DFT results

## VWS₃Se (P3m1)
PBE+D3(BJ) results
remark: another spin order may be lower
magnetic moment: 0.81 μB/formula unit

## ZnNi5V4O16 (C2/m)
HSE06 hybrid DFT results
remark: another spin order may be lower
magnetic moment: 10.00 μB/formula unit

## Ba₂CuZn (R3m)
r2SCAN meta-GGA results
magnetic moment: 0.00 μB/formula unit

## Fr₂KYCl₆ (P3̄m1)
r2SCAN0 results
magnetic moment: 0.00 μB/formula unit

## CeAu2Si2 (I4/mmm)
HSE06 hybrid DFT results
remark: other calculations of this phase find no net moment
magnetic moment: 1.07 μB/formula unit

## half-Heusler LiAlSi
r2SCAN meta-GGA results
magnetic moment: 0.00 μB/formula unit

## δ′-Ti₂N (I4₁/amd)
r2SCAN meta-GGA results
magnetic moment: 0.00 μB/formula unit

## TaO₂(ClO₂) (Pm)
r2SCAN+rVV10 results
magnetic moment: 0.00 μB/formula unit

## CaCuV2O7 (P2/c)
r2SCAN meta-GGA results
magnetic moment: 0.00 μB/formula unit

## Co₂PtCu₄ (Imm2)
BEEF-vdW results
remark: another spin order may be lower
magnetic moment: 3.54 μB/formula unit

## CoPt₆In (P4/mmm)
DFT-LDA results
remark: not the ground state
magnetic moment: 2.90 μB/formula unit

## BiThN₂I (Cmcm)
r2SCAN+rVV10 results
magnetic moment: 0.00 μB/formula unit

## Rh4AgIn5 (P3m1)
r2SCAN meta-GGA results
magnetic moment: 0.00 μB/formula unit

## Sc₅GeSe₅ (C2/m)
r2SCAN+rVV10 results
magnetic moment: 0.00 μB/formula unit

## KYI₃ (P6₃/m)
r2SCAN+rVV10 results
magnetic moment: 0.00 μB/formula unit

## MnPdGe₂ (Pmc2₁)
r2SCAN meta-GGA results
magnetic moment: 0.00 μB/formula unit

## Co3Ga (I4/mmm)
LDA+SOC results
magnetic moment: 3.38 μB/formula unit

## SrCo2O3 (Cmmm)
HSE06 hybrid DFT results
remark: doubtful: the cell isn't fully relaxed; another spin order may be lower
magnetic moment: 6.0 μB/formula unit

## Tb7Cu2Te2 (Imm2)
HSE06 hybrid DFT results
remark: 4f moments left out; the magnetic order is undecided
magnetic moment: 1.50 μB/formula unit

## KAsSe₂ (C2/c)
r2SCAN+rVV10 results
magnetic moment: 0.00 μB/formula unit

## OsAl₃ (P6₃/mmc)
DFT (PBE) results
magnetic moment: 0.00 μB/formula unit

## In₃Te₂ (R3̄m)
r2SCAN meta-GGA results
magnetic moment: 0.00 μB/formula unit

## NaFeH₃ (Pm3̄m)
r2SCAN meta-GGA results
magnetic moment: 0.00 μB/formula unit

## RbKLuYO₄ (Pmma)
r2SCAN meta-GGA results
magnetic moment: 0.00 μB/formula unit

## ilmenite CoVO₃ (R3̄)
r2SCAN+rVV10 results
magnetic moment: 0.00 μB/formula unit

## KSr₅Ti₄TaVN₁₂ (P4mm)
r2SCAN meta-GGA results
magnetic moment: 0.00 μB/formula unit

## MgTi₂B₂N₂ (R3̄m)
DFT (PBE) results
magnetic moment: 0.00 μB/formula unit

## KCaRu₂O₈ (P3̄m1)
r2SCAN meta-GGA results
magnetic moment: 3.0 μB/formula unit

## GaRhO₃ (P6₃/mmc)
r2SCAN meta-GGA results
magnetic moment: 0.00 μB/formula unit

## MgZrO₃ (I4/mcm)
HSE06 hybrid DFT results
magnetic moment: 0.00 μB/formula unit

## Sc₅Sb₃ (P6₃/mcm)
r2SCAN meta-GGA results
remark: the magnetic order is undecided
magnetic moment: 1.32 μB/formula unit

## KLaMgTeO6 (P21/m)
HSEsol results
magnetic moment: 0.00 μB/formula unit